Q: What does r2SCAN, harmonic, at constant volume give for AsCa$_2$I (R$\bar{3}$m, #166) (element: Ca)?
A: The harmonic heat capacity at 298 K by r2SCAN is 96.0 J/(mol K).

Task: estimate the r2SCAN, harmonic, at constant volume result for NaBC (P63/mmc).
Answer: harmonic heat capacity at 298 K by r2SCAN 43.8 J/(mol K)

Q: What does r2SCAN, harmonic, at constant volume give for CsCl-type InPd?
A: The harmonic heat capacity at 298 K by r2SCAN is 48.8 J/(mol K).

Task: estimate the r2SCAN, harmonic, at constant volume result for CaIr$_2$Si$_2$ (I4/mmm, #139).
Answer: harmonic heat capacity at 298 K by r2SCAN 110.0 J/(mol K)

Q: What does r2SCAN, harmonic, at constant volume give for Co$_2$Mn$_7$N$_9$ (C2/m, #12)?
A: The harmonic heat capacity at 298 K by r2SCAN is 364 J/(mol K).

Q: What does r2SCAN, harmonic, at constant volume give for Ca$_2$MgMoO$_6$ (P2$_1$/c, #14)?
A: The harmonic heat capacity at 298 K by r2SCAN is 191 J/(mol K).

Q: What does r2SCAN, harmonic, at constant volume give for LaBi2O4Cl (P4/mmm)?
A: The harmonic heat capacity at 298 K by r2SCAN is 173.6 J/(mol K).

Q: What does r2SCAN, harmonic, at constant volume give for Ba$_3$Ga$_2$Ge$_4$ (P31m, #157)?
A: The harmonic heat capacity at 298 K by r2SCAN is 217.8 J/(mol K).

Q: What does r2SCAN, harmonic, at constant volume give for K$_2$O (dipotassium monoxide) (Pnma, #62)?
A: The harmonic heat capacity at 298 K by r2SCAN is 70.2 J/(mol K).
In experiments on K2O (Fm-3m), the heat capacity is 72 J/(mol K) (298 K).

Q: What does r2SCAN, harmonic, at constant volume give for As$_2$BaGa$_2$O$_7$ (R32, #155)?
A: The harmonic heat capacity at 298 K by r2SCAN is 230 J/(mol K).

Q: What does r2SCAN, harmonic, at constant volume give for La$_2$NiZn (P2$_1$/m, #11)?
A: The harmonic heat capacity at 298 K by r2SCAN is 97.6 J/(mol K).

Q: What does r2SCAN, harmonic, at constant volume give for AlO$_3$Rh (P6$_3$/mmc, #194)?
A: The harmonic heat capacity at 298 K by r2SCAN is 82.0 J/(mol K).

Task: estimate the r2SCAN, harmonic, at constant volume result for FeNi3B2 (Fmm2).
Answer: harmonic heat capacity at 298 K by r2SCAN 124.8 J/(mol K)

Q: What does r2SCAN+rVV10, harmonic, at constant volume give for Be$_3$Te$_4$Zn (P3m1, #156)?
A: The harmonic heat capacity at 298 K by r2SCAN is 172.8 J/(mol K).

Q: What does r2SCAN, harmonic, at constant volume give for L12 CoNi3 (Pm-3m)?
A: The harmonic heat capacity at 298 K by r2SCAN is 91.6 J/(mol K).

Task: estimate the r2SCAN, harmonic, at constant volume result for Ca$_4$Si$_7$Zn (P$\bar{6}$m2, #187).
Answer: harmonic heat capacity at 298 K by r2SCAN 269 J/(mol K)

Q: What does r2SCAN+rVV10, harmonic, at constant volume give for Ag$_4$Cs$_7$ (C2/m, #12)?
A: The harmonic heat capacity at 298 K by r2SCAN is 272 J/(mol K).

Task: estimate the r2SCAN, harmonic, at constant volume result for F$_5$KNi (P2$_1$2$_1$2$_1$, #19).
Answer: harmonic heat capacity at 298 K by r2SCAN 140.7 J/(mol K)

Q: What does r2SCAN, harmonic, at constant volume give for α-lithium aluminium oxide (LiAlO2) (R$\bar{3}$m, #166)?
A: The harmonic heat capacity at 298 K by r2SCAN is 67.2 J/(mol K).
When it is measured, the heat capacity is 67.83 J/(mol K) (α, 298.15 K).

Q: What does r2SCAN+rVV10, harmonic, at constant volume give for CsLi2Sb (P-3m1)?
A: The harmonic heat capacity at 298 K by r2SCAN is 92.4 J/(mol K).

Q: What does r2SCAN+rVV10, harmonic, at constant volume give for S$_6$TaTi$_2$ (P$\bar{3}$1m, #162) (at: M)?
A: The harmonic heat capacity at 298 K by r2SCAN is 198.9 J/(mol K).

Q: What does r2SCAN, harmonic, at constant volume give for Cs$_6$GaSb$_4$Tl (P2$_1$/m, #11)?
A: The harmonic heat capacity at 298 K by r2SCAN is 295 J/(mol K).

Task: estimate the r2SCAN, harmonic, at constant volume result for CaLa3Rh4O14 (R-3m).
Answer: harmonic heat capacity at 298 K by r2SCAN 436 J/(mol K)

Q: What does r2SCAN, harmonic, at constant volume give for C$_{19}$Hf$_{26}$Mo$_4$N$_{13}$Nb$_2$ (P4/mmm, #123)?
A: The harmonic heat capacity at 298 K by r2SCAN is 1210 J/(mol K).

Q: What does r2SCAN, harmonic, at constant volume give for C$_2$Sc$_2$Ta (C2/c, #15)?
A: The harmonic heat capacity at 298 K by r2SCAN is 96.5 J/(mol K).

Q: What does r2SCAN, harmonic, at constant volume give for CuRu$_2$Y$_3$ (P4/mmm, #123)?
A: The harmonic heat capacity at 298 K by r2SCAN is 144.6 J/(mol K).

Q: What does r2SCAN, harmonic, at constant volume give for Hf2CBi (P63/mmc)?
A: The harmonic heat capacity at 298 K by r2SCAN is 87.6 J/(mol K).

Task: estimate the r2SCAN, harmonic, at constant volume result for AsSSc$_2$ (R$\bar{3}$m, #166).
Answer: harmonic heat capacity at 298 K by r2SCAN 91.6 J/(mol K)

Q: What does r2SCAN+rVV10, harmonic, at constant volume give for CsO$_8$P$_2$Ta (C2/m, #12)?
A: The harmonic heat capacity at 298 K by r2SCAN is 202 J/(mol K).

Task: estimate the r2SCAN, harmonic, at constant volume result for BGaO$_4$Sn (Pnma, #62).
Answer: harmonic heat capacity at 298 K by r2SCAN 118.3 J/(mol K)

Task: estimate the r2SCAN, harmonic, at constant volume result for CN$_2$Sc$_6$ (C2/m, #12).
Answer: harmonic heat capacity at 298 K by r2SCAN 184.5 J/(mol K)

Q: What does r2SCAN+rVV10, harmonic, at constant volume give for Sc2Te3 (P21/m)?
A: The harmonic heat capacity at 298 K by r2SCAN is 119.5 J/(mol K).